Calculated properties

crystal; symmetry; system; method; remark; result
La6Ge2SiTe3; C2/m, No. 12; -; r2SCAN+rVV10; -; "volume-normalised absorption cross-section of a small spherical particle in water over 400–700 nm 13 μm²/μm³; volume-normalised absorption cross-section of a small spherical particle in water over 700–1350 nm 6.4 μm²/μm³"
R-3m CaCN2(01-12) on P3121 Te(10-10); -; -; r2SCAN+rVV10; -; "interfacial work of separation 0.287 J m-2; shortest interatomic distance across the interface 3.13 Å; interface dipole barrier -0.304 eV"
BaTh3ON4; R3m, No. 160; -; r²SCAN; -; calculated bandgap 1.25 eV
24R-SiC; -; Si vacancy (VSi), 3a (0, 0, 0.71), allowed μ_i giving the lowest defect ΔH_f; r2SCAN with HSE06 band edges; -; formation energy ΔE_f with the Fermi level at the center of the bandgap 6.03 eV
SrAlB2O6; R-3, No. 148; -; HSE; -; min. optical phonon freq. at Γ (imag. as negative) 80.16 cm^-1
SnO (001) on PdSe2 (001); -; -; r2SCAN+rVV10 with HSE06 band edges; -; barrier height for holes going from the film to the substrate 0.06 eV
amorphous Ge50S25Se25; -; -; r2SCAN+rVV10; "a learned potential made the glass; this method failed its lab check; its conductivities tend to be low"; "harmonic Allen-Feldman heat conductivity at room temperature 0.225 W m-1 K-1; thermal diffusivity κ/(ρc) at room temperature 0.147 mm²/s"
Sr3Pd2Zn4; C2/m; -; r²SCAN; -; atomic volume 24.1 Å^3/atom
Ni3CuAl6; P3m1, No. 156; sheared by +0.75% between the [1-100] and [0001] axes; SevenNet-0 (machine-learned potential); -; "energy relative to the unstrained structure 0.084 meV/atom; τ 0.254 GPa"
SrLa2ZrO6; R3, No. 146; -; r²SCAN; -; "min. optical phonon freq. at Γ (imag. as negative) 112.7 cm^-1; average ε_∞ 4.078; static refractive index n(0) averaged over directions 2.019; birefringence n_∥ − n_⊥ relative to the optic axis -0.057"
Pd17Se15; Pm-3m, No. 221; at 300 kelvin; r²SCAN; -; "cubic anharmonic force as a percentage of the harmonic force at classical thermal displacements 20; percentage contribution of four-phonon processes to the scattering of heat-carrying phonons 11; wave-like tunneling share of κ_L in percent 22"
C5H6N4O; P2_1/c, No. 14; -; r2SCAN+rVV10; -; "average QTAIM charge of C 0.69 e; average QTAIM charge of H 0.31 e; average QTAIM charge of O -0.82 e; average QTAIM charge of N -1.13 e"
Li3ZrCl7; Cm, No. 8; -; r2SCAN+rVV10; -; "energy above hull (E_hull) 65 meV/atom; cohesive energy (E_coh) 3.92 eV/atom; mass density 2.01 g/cc"
Cu2Cd0.4Zn0.6GeTe4; I-42m, No. 121; disordered solid solution; r2SCAN+rVV10; -; "mixing energy per atom (ΔE_mix) 1.2 meV/atom; alloy interaction parameter 0.038 eV per shared site; mass density 6.03 g/cc; unit-cell volume increase over the Vegard value 0.0 %"
Zr2Nb; P4/nmm, No. 129; -; r²SCAN; -; "Fermi-level DOS projected onto Zr 4d orbitals (per eV per Zr atom) 1.29; Fermi-level DOS projected onto Nb 4d orbitals (per eV per Nb atom) 1.03"
TaN; Cmcm, No. 63; -; r²SCAN; -; density of electronic states g(E) within roughly 0.4 eV on either side of the Fermi level 0.242 states/eV per atom
Mg3VO4; I4/mmm; -; r2SCAN+U; -; atomic volume 9.5 Å^3/atom
LaGaPo2; R-3m, No. 166; -; r2SCAN+rVV10 shifted to the HSE06 gap; -; "calculated absorption onset energy minus bandgap 0.97 eV; direct optical absorption onset E_onset at 10 μm⁻¹ 2.16 eV; 589 nm absorption coefficient due to k-conserving transitions 8.9 per μm; limiting efficiency of a 0.5-micrometre-thick solar cell based on the direct absorption spectrum 9.1 %"
amorphous TiO2-doped HfO2 (14 mol% TiO2); -; -; r²SCAN; a learned potential made the glass; ε_s 21.928
Cu2ZnSnSe3S; P1, No. 1; negative charge carriers (e⁻); HSE06 + spin-orbit coupling; -; "maximum S²σ/τ at room temperature 3.7 ×10¹⁰ W/(m K² s); maximum S²σ/τ at 600 K 12 ×10¹⁰ W/(m K² s); maximum S²σ/τ at 900 K 22 ×10¹⁰ W/(m K² s)"
RbHS; P2_1/m, No. 11; under biaxial strain of -0.75% in the (010) plane; LDA; -; "energy relative to the unstrained structure 0.244 meV/atom; average in-plane stress (tensile positive) -0.202 GPa"
MgS; R3m; -; r²SCAN; -; specific heat c_v at 298 K 0.774 J g⁻¹ K⁻¹
Cu2MgSiSe2.5S1.5; Pmn2_1, No. 31; disordered solid solution; HSE; -; calculated bandgap 2.40 eV
Ca (111) deposited on B-ended ZrB2 (0001); -; -; r2SCAN+rVV10; -; "interfacial work of separation 3.83 J m-2; W_ad (capped at 2γ_metal) 1.12 J m-2; contact angle (CA) 0 deg; vertical distance across the interface 2.02 Å"